DFT results

r2SCAN+D3(BJ) run on rhombohedral BiAlO3 (R3c) (remark: without LO-TO splitting) finished: highest Γ-point phonon frequency = 753 cm⁻¹
GGA-PBEsol run on silver lanthanum molybdate (#82) (remark: without LO-TO splitting) finished: highest Γ-point phonon frequency = 874 cm⁻¹
PET-MAD-S 1.6 (machine-learned potential) run on Ag5Al (P4/mmm), at 6 GPa (remark: without LO-TO splitting) finished: highest Γ-point phonon frequency = 280 cm⁻¹
HSE06 run on SrH₂CdO₂Cl₂ (#156) (remark: without LO-TO splitting) finished: highest Γ-point phonon frequency = 3818 cm⁻¹
r2SCAN+D3(BJ) run on Ga₂TeSe (#187) (remark: without LO-TO splitting) finished: highest Γ-point phonon frequency = 299 cm⁻¹
HSE06 run on Ti₃Si (#223) (remark: without LO-TO splitting) finished: highest Γ-point phonon frequency = 371 cm⁻¹
GGA-PBEsol run on HfZrWC₂ (#160) (remark: without LO-TO splitting) finished: highest Γ-point phonon frequency = 624 cm⁻¹
PET-OMat-S (machine-learned potential) run on LaCuSnS₃ (#40) (remark: without LO-TO splitting) finished: highest Γ-point phonon frequency = 275 cm⁻¹
r²SCAN run on H₈NC₃Cl (#14) (remark: without LO-TO splitting) finished: highest Γ-point phonon frequency = 3131 cm⁻¹
r2SCAN+D3(BJ) run on aluminum niobate (#65) (remark: without LO-TO splitting) finished: highest Γ-point phonon frequency = 848 cm⁻¹
r²SCAN run on TaRu₅Si₄ (#123), at 2 gigapascals (remark: without LO-TO splitting) finished: highest Γ-point phonon frequency = 462 cm⁻¹
GGA-PBEsol run on MgPb₂ZnSe₄ (#111), constrained to the MgCd₂ZnSe₄ lattice (remark: without LO-TO splitting) finished: highest Γ-point phonon frequency = 348 cm⁻¹
GGA-PBEsol run on K3Nb2BiO9 (P-3m1) (remark: without LO-TO splitting) finished: highest Γ-point phonon frequency = 840 cm⁻¹
PET-OMAD-S (machine-learned potential) run on Rb2AuCuSe2 (C2/m) (remark: without LO-TO splitting) finished: highest Γ-point phonon frequency = 310 cm⁻¹
r²SCAN run on pyrochlore neodymium zirconate (remark: without LO-TO splitting) finished: highest Γ-point phonon frequency = 752 cm⁻¹
r²SCAN run on SrZnTeO₅ (#15) (remark: without LO-TO splitting) finished: highest Γ-point phonon frequency = 792 cm⁻¹